[r2SCAN+U] monoclinic WMnZn2O6 [P21/c]: Mn spin moment magnitude (with SOC) = 4.11 Bohr magnetons
[DFT-r2SCAN] cubic IrLaRa2O6 [Fm-3m]: Ir spin moment magnitude (with SOC) = 0.78 Bohr magnetons, net spin moment μ_S from a spin-orbit calculation = 1.81 μB per formula unit
[r2SCAN+U] Na3Mn2PuO6 [C2/m]: Mn spin moment magnitude (with SOC) = 4.24 Bohr magnetons, Pu spin moment magnitude (with SOC) = 2.57 Bohr magnetons
[DFT-r2SCAN] YbCoGeH [P4/nmm]: Yb spin moment magnitude (with SOC) = 0.18 Bohr magnetons, net spin moment μ_S from a spin-orbit calculation = 0.17 μB per formula unit
[DFT-r2SCAN] YTiAu6 [Pmm2]: Ti spin moment magnitude (with SOC) = 0.42 Bohr magnetons
[DFT-r2SCAN] tetragonal AgPt5 [P4/mmm]: Pt spin moment magnitude (with SOC) = 0.00 Bohr magnetons, net spin moment μ_S from a spin-orbit calculation = 0.00 μB per formula unit
[r2SCAN+U] trigonal PuCd2Cs3Cl9 [P-3m1]: Pu spin moment magnitude (with SOC) = 4.96 Bohr magnetons
[r2SCAN+rVV10] trigonal PaRbCsBr6 [P-31c]: Pa spin moment magnitude (with SOC) = 0.89 Bohr magnetons, net spin moment μ_S from a spin-orbit calculation = 0.93 μB per formula unit
[DFT-r2SCAN] HfTa2Co9 [R-3m]: Hf spin moment magnitude (with SOC) = 0.31 Bohr magnetons, Co spin moment magnitude (with SOC) = 1.65 Bohr magnetons, net spin moment μ_S from a spin-orbit calculation = 13.22 μB per formula unit
[DFT-r2SCAN] tetragonal SnPt9Mn2 [P4/mmm]: Mn spin moment magnitude (with SOC) = 4.08 Bohr magnetons, net spin moment μ_S from a spin-orbit calculation = 9.41 μB per formula unit
[DFT-r2SCAN] tetragonal SnVHf [P4/nmm]: V spin moment magnitude (with SOC) = 1.61 Bohr magnetons
[r2SCAN+rVV10] monoclinic Am2AgCl8 [C2/m]: Ag spin moment magnitude (with SOC) = 0.29 Bohr magnetons, Am spin moment magnitude (with SOC) = 5.50 Bohr magnetons, net spin moment μ_S from a spin-orbit calculation = 10.66 μB per formula unit
[r2SCAN+rVV10] rhombohedral Pu3PaK3Se8 [R-3m]: Pa spin moment magnitude (with SOC) = 0.83 Bohr magnetons, Pu spin moment magnitude (with SOC) = 4.67 Bohr magnetons, net spin moment μ_S from a spin-orbit calculation = 15.50 μB per formula unit
[DFT-r2SCAN] MnAmSe3 [Cmcm]: Mn spin moment magnitude (with SOC) = 3.92 Bohr magnetons, Am spin moment magnitude (with SOC) = 5.92 Bohr magnetons, Se spin moment magnitude (with SOC) = 0.16 Bohr magnetons, net spin moment μ_S from a spin-orbit calculation = 9.87 μB per formula unit
[DFT-r2SCAN] tetragonal CmAsO4 [I41/a]: abs(m_s) on Cm (SOC) = 6.33 Bohr magnetons
[DFT-r2SCAN] monoclinic GdLi4SbO6 [C2]: Gd spin moment magnitude (with SOC) = 6.81 Bohr magnetons, net spin moment μ_S from a spin-orbit calculation = 6.97 μB per formula unit
[DFT-r2SCAN] tetragonal Pt12MnSb3 [P4/mmm]: Mn spin moment magnitude (with SOC) = 4.22 Bohr magnetons
[r2SCAN+U+rVV10] trigonal VBiNaCl6 [P-31c]: V spin moment magnitude (with SOC) = 2.50 Bohr magnetons, net spin moment μ_S from a spin-orbit calculation = 2.99 μB per formula unit
[r2SCAN+U+rVV10] trigonal Mn2TlRb3Br8 [P-3m1]: Mn spin moment magnitude (with SOC) = 4.36 Bohr magnetons
[DFT-r2SCAN] rhombohedral YbPuB2O6 [R-3]: Yb spin moment magnitude (with SOC) = 0.47 Bohr magnetons, Pu spin moment magnitude (with SOC) = 4.01 Bohr magnetons, net spin moment μ_S from a spin-orbit calculation = 4.00 μB per formula unit
[r2SCAN+rVV10] tetragonal VTl4Se4 [I-42m]: V spin moment magnitude (with SOC) = 1.21 Bohr magnetons, net spin moment μ_S from a spin-orbit calculation = 1.00 μB per formula unit
[DFT-r2SCAN] Cs2Os2OF10 [P2/c]: Os spin moment magnitude (with SOC) = 1.14 Bohr magnetons
[DFT-r2SCAN] hexagonal Sn3Ir2Ti3 [P-62m]: Ti spin moment magnitude (with SOC) = 0.29 Bohr magnetons, net spin moment μ_S from a spin-orbit calculation = 0.34 μB per formula unit
[DFT-r2SCAN] trigonal Fe4MoTa [P-3m1]: Ta spin moment magnitude (with SOC) = 0.34 Bohr magnetons, Mo spin moment magnitude (with SOC) = 0.24 Bohr magnetons, net spin moment μ_S from a spin-orbit calculation = 9.58 μB per formula unit